Simulation summary

Calculations on SrPr2Al2O7 (I4/mmm) with r2SCAN (remark: 4f levels left out) yield a calculated band gap of 3.6 eV.

With r2SCAN, we obtain for LiGeTaO5 (P21/c) a shear modulus of 58 GPa and a Young's modulus of 148 GPa.

Calculations on Rb2Bi(IO3)5 (Aem2) with r2SCAN yield an elastic constant (C44) of 19.0 GPa, an elastic constant (C55) of 6.0 GPa and an elastic constant (C66) of 22.4 GPa.

Calculations on TbAl<sub>2</sub> (terbium dialuminide) (Fd-3m, No. 227) with OFR2 yield a density of states within about 0.4 eV of the Fermi level of 1.700 states/eV per atom, a spin polarisation near the Fermi level of -70.19 % and a largest spin moment on one atom of 5.767 μB.

Calculations on Ag<sub>2</sub>TeO<sub>4</sub> (silver(I) tellurate) (Fddd, No. 70) with r2SCAN yield a permittivity at 633 nm (ε1) of 5.5 and a permittivity at 633 nm (ε2) of 2.5.

Calculations on a Ni<sub>2</sub>Si contact to InAlP<sub>2</sub> (001) with r2SCAN yield an interface energy of 1.33 J/m².

With r2SCAN, we obtain for V10Ge7 (P-31m) an electrons per atom (filled shells, V 3d) of 4.0, a band centre from the Fermi level (filled shells, V 3d) of -2.00 eV, an electrons per atom (filled shells, Ge 4s) of 1.4, a band centre from the Fermi level (filled shells, Ge 4s) of -9.68 eV, an electrons per atom (filled shells, Ge 4p) of 3.1 and a band centre from the Fermi level (filled shells, Ge 4p) of -3.86 eV.

With r2SCAN, we obtain for the (107) surface of NiPd2Pt2 (I4/mmm) a surface energy of 1.8 J/m2.